| crystal | symmetry | method | result |
|---|---|---|---|
| hexagonal MoNiP$_2$ | P6$_3$/mmc, No. 194 | r²SCAN | rms displacement of Mo along c at 298 K 0.049 angstrom; root-mean-square displacement of molybdenum perpendicular to the c axis at 298 K 0.057 angstrom; rms displacement of Ni along c at 298 K 0.060 angstrom; root-mean-square displacement of nickel perpendicular to the c axis at 298 K 0.073 angstrom; rms displacement of P along c at 298 K 0.067 angstrom; root-mean-square displacement of phosphorus perpendicular to the c axis at 298 K 0.060 angstrom |
| orthorhombic SmBr$_3$ | Cmcm, No. 63 | r2SCAN+rVV10 | Sm rms displacement from equilibrium along a, ⟨u_a²⟩^(1/2), at 298 K 0.089 angstrom; b-axis RMS displacement of Sm at 298 K 0.133 angstrom; rms displacement of Sm along c at 298 K 0.103 angstrom; Br rms displacement from equilibrium along a, ⟨u_a²⟩^(1/2), at 298 K 0.115 angstrom; b-axis RMS displacement of Br at 298 K 0.126 angstrom; rms displacement of Br along c at 298 K 0.115 angstrom |
| Ba2MgGa2As4 | C2/m | r2SCAN+rVV10 | Ga rms displacement from equilibrium along a, ⟨u_a²⟩^(1/2), at 298 K 0.107 angstrom; b-axis RMS displacement of Ga at 298 K 0.099 angstrom; rms displacement of Ga along c at 298 K 0.114 angstrom; As rms displacement from equilibrium along a, ⟨u_a²⟩^(1/2), at 298 K 0.106 angstrom; b-axis RMS displacement of As at 298 K 0.099 angstrom; rms displacement of As along c at 298 K 0.102 angstrom |
| triclinic Cs$_2$Hg$_3$Ge$_2$S$_8$ | P$\bar{1}$, No. 2 | r2SCAN+rVV10 | Cs rms displacement from equilibrium along a, ⟨u_a²⟩^(1/2), at 298 K 0.173 angstrom; b-axis RMS displacement of Cs at 298 K 0.194 angstrom; rms displacement of Cs along c at 298 K 0.186 angstrom; Hg rms displacement from equilibrium along a, ⟨u_a²⟩^(1/2), at 298 K 0.184 angstrom; b-axis RMS displacement of Hg at 298 K 0.180 angstrom; rms displacement of Hg along c at 298 K 0.150 angstrom |
| La4N2Te2S | C2/m | r2SCAN+rVV10 | Te rms displacement from equilibrium along a, ⟨u_a²⟩^(1/2), at 298 K 0.099 angstrom; b-axis RMS displacement of Te at 298 K 0.098 angstrom; rms displacement of Te along c at 298 K 0.097 angstrom; S rms displacement from equilibrium along a, ⟨u_a²⟩^(1/2), at 298 K 0.091 angstrom; b-axis RMS displacement of S at 298 K 0.090 angstrom; rms displacement of S along c at 298 K 0.093 angstrom |
| SrZrTeO6 | P312 | r²SCAN | rms displacement of O along c at 298 K 0.098 angstrom; root-mean-square displacement of oxygen perpendicular to the c axis at 298 K 0.092 angstrom |
| monoclinic C$_4$H$_8$Cl$_2$CoO$_2$ | C2/c, No. 15 | r2SCAN+rVV10 | Co rms displacement from equilibrium along a, ⟨u_a²⟩^(1/2), at 298 K 0.128 angstrom; b-axis RMS displacement of Co at 298 K 0.106 angstrom; rms displacement of Co along c at 298 K 0.123 angstrom; H rms displacement from equilibrium along a, ⟨u_a²⟩^(1/2), at 298 K 0.186 angstrom; b-axis RMS displacement of H at 298 K 0.195 angstrom; rms displacement of H along c at 298 K 0.210 angstrom |
| monoclinic Zr$_2$TaC$_2$ | C2/c, No. 15 | r²SCAN | Zr rms displacement from equilibrium along a, ⟨u_a²⟩^(1/2), at 298 K 0.060 angstrom; b-axis RMS displacement of Zr at 298 K 0.054 angstrom; rms displacement of Zr along c at 298 K 0.059 angstrom; Ta rms displacement from equilibrium along a, ⟨u_a²⟩^(1/2), at 298 K 0.049 angstrom; b-axis RMS displacement of Ta at 298 K 0.052 angstrom; rms displacement of Ta along c at 298 K 0.048 angstrom |
| monoclinic Sr$_2$GeO$_4$ | P2$_1$/c, No. 14 | r²SCAN | Sr rms displacement from equilibrium along a, ⟨u_a²⟩^(1/2), at 298 K 0.093 angstrom; b-axis RMS displacement of Sr at 298 K 0.078 angstrom; rms displacement of Sr along c at 298 K 0.091 angstrom; Ge rms displacement from equilibrium along a, ⟨u_a²⟩^(1/2), at 298 K 0.072 angstrom; b-axis RMS displacement of Ge at 298 K 0.067 angstrom; rms displacement of Ge along c at 298 K 0.074 angstrom |
| tetragonal Ag$_2$MnSnTe$_4$ | I$\bar{4}$2m, No. 121 | r2SCAN+rVV10 | rms displacement of Te along c at 298 K 0.137 angstrom; root-mean-square displacement of tellurium perpendicular to the c axis at 298 K 0.148 angstrom |
| Mn4Al3 | C2/m | r²SCAN | Mn rms displacement from equilibrium along a, ⟨u_a²⟩^(1/2), at 298 K 0.076 angstrom; b-axis RMS displacement of Mn at 298 K 0.082 angstrom; rms displacement of Mn along c at 298 K 0.084 angstrom; Al rms displacement from equilibrium along a, ⟨u_a²⟩^(1/2), at 298 K 0.078 angstrom; b-axis RMS displacement of Al at 298 K 0.085 angstrom; rms displacement of Al along c at 298 K 0.084 angstrom |
| orthorhombic CuGeON | Pmc2$_1$, No. 26 | r²SCAN | Cu rms displacement from equilibrium along a, ⟨u_a²⟩^(1/2), at 298 K 0.109 angstrom; b-axis RMS displacement of Cu at 298 K 0.084 angstrom; rms displacement of Cu along c at 298 K 0.091 angstrom; Ge rms displacement from equilibrium along a, ⟨u_a²⟩^(1/2), at 298 K 0.065 angstrom; b-axis RMS displacement of Ge at 298 K 0.067 angstrom; rms displacement of Ge along c at 298 K 0.074 angstrom |